First-principles data

Q: What does r²SCAN give for Y$_2$Rh$_6$BC (Fm-3m)?
A: The computed energy gap is 0.00 eV.

Task: estimate the r²SCAN result for DyAgSn (P63mc).
Answer: percent change in lattice parameter a per 1% change in volume 0.27 and percent expansion of the c axis for 1% volume expansion 0.46

Task: estimate the r²SCAN result for VPd$_6$Zn$_5$ (Cmmm).
Answer: mean Bader charge on vanadium atoms 1.14 e, mean Bader charge on palladium atoms -0.55 e and mean Bader charge on zinc atoms 0.43 e

Q: What does r2SCAN+rVV10 and r2SCAN give for γ-Zr(H$_2$PO$_4$)(PO$_4$)·2H$_2$O (remark: signs depend on the cell's orientation)?
A: The piezoelectric stress coefficient e$_{34}$ is -0.18 C/m² and the piezoelectric stress coefficient e$_{36}$ is -0.06 C/m².